PrPt2(110) (Fd-3m)/InGaP2(112) (P-4m2) [zincblende (110)] interface
functional: r²SCAN+rVV10
remark: this method failed a lab check: work of separation
work of separation W_sep: 2.17 J/m²

I41/amd Sn(110) on Pm-3m TiTc(100), fit 3
functional: r²SCAN+rVV10
work of separation W_sep: 3.27 J/m²
shortest nearest-neighbour distance across the interface: 2.67 Å
interfacial contact potential: 0.333 eV

TaO2(110) (P4_2/mnm)/Sr3Ti2O7(001) (I4/mmm) interface
functional: r²SCAN+rVV10
remark: this method failed a lab check: work of separation
work of separation W_sep: 1.24 J/m²

InP(110) (F-43m)/SrF2(110) (Fm-3m) interface, coincidence cell 4
functional: r²SCAN+rVV10
work of separation W_sep: 0.378 J/m²
shortest nearest-neighbour distance across the interface: 2.12 Å
interface dipole potential step ΔV: 2.22 eV

Ni3Sn4(20-1) (C2/m)/Bi2Se3(0001) (R-3m) interface
functional: r²SCAN+rVV10
remark: this method failed a lab check: work of separation
work of separation W_sep: 0.664 J/m²

PbZrO3(001) (Pbam)/RuP2(101) (Pnnm) interface
functional: r²SCAN+rVV10
work of separation W_sep: 1.70 J/m²
shortest nearest-neighbour distance across the interface: 1.69 Å
interface dipole potential step ΔV: -1.60 eV

Pm-3m NdCd(100) on R-3m Ca2AsI(0001), fit 3
functional: r²SCAN+rVV10
remark: this method failed a lab check: work of separation
work of separation W_sep: 0.647 J/m²

LaMg3(100) (Fm-3m)/Cd2GeAs4(001) (Pnma) interface
functional: r²SCAN+rVV10
remark: this method failed a lab check: work of separation
work of separation W_sep: 1.60 J/m²

P3121 GeO2(10-10) on P21/m ZrSe3(001)
functional: r²SCAN+rVV10
work of separation W_sep: 0.229 J/m²
shortest nearest-neighbour distance across the interface: 3.24 Å
interface dipole potential step ΔV: 0.0129 eV

Tl(0001) deposited on O-terminated PtCoO2(0001)
functional: r²SCAN+rVV10
work of separation W_sep: 2.45 J/m²
adhesion energy Wad (capped at twice the metal's surface energy): 0.94 J/m²
equilibrium contact angle: 0 °
interface distance d_int: 2.17 Å

ZnS(110) (F-43m)/Ga2O3(01-12) (R-3c) interface
functional: r²SCAN+rVV10
work of separation W_sep: 0.544 J/m²
shortest nearest-neighbour distance across the interface: 2.00 Å
interface dipole potential step ΔV: 0.606 eV

InGaP2(100) (P-4m2) [zincblende (110)]/K2Te(110) (Fm-3m) interface
functional: r²SCAN+rVV10
work of separation W_sep: 0.63 J/m²
shortest nearest-neighbour distance across the interface: 2.93 Å
interface dipole potential step ΔV: 1.71 eV

Pd3Te2(010) (Cmcm)/NdCd(100) (Pm-3m) interface, coincidence cell 2
functional: r²SCAN+rVV10
work of separation W_sep: 3.54 J/m²
shortest nearest-neighbour distance across the interface: 2.90 Å
interfacial contact potential: 2.15 eV

Aem2 Ta3S2(010) on Fm-3m Cu(100), fit 4
functional: r²SCAN+rVV10
work of separation W_sep: 1.08 J/m²
shortest nearest-neighbour distance across the interface: 2.24 Å
interfacial contact potential: 0.372 eV

BaPdS2(010) (Cmcm)/ZnF2(101) (P4_2/mnm) interface
functional: r²SCAN+rVV10
work of separation W_sep: 0.62 J/m²
shortest nearest-neighbour distance across the interface: 2.41 Å
interface dipole potential step ΔV: -1.75 eV

Zn3Mo2O9(10-2) (P2_1/m)/BaGeF6(10-10) (R-3m) interface
functional: r²SCAN+rVV10
work of separation W_sep: 0.321 J/m²
shortest nearest-neighbour distance across the interface: 2.05 Å
interface dipole potential step ΔV: 0.400 eV